ScAlIrO6 (P-31c)
functional: r2SCAN
V/N: 10.7 A^3/atom

Zn₂ScTi₂TaO₁₀ (#57)
functional: r2SCANh
V/N: 12.0 A^3/atom

Mg₂InSbO₆ (#146)
functional: r2SCAN
V/N: 11.2 A^3/atom

Ca-Ag-Zn compound Ca₃Ag₂Zn (#10)
functional: r2SCAN+D3(BJ)
V/N: 24.1 A^3/atom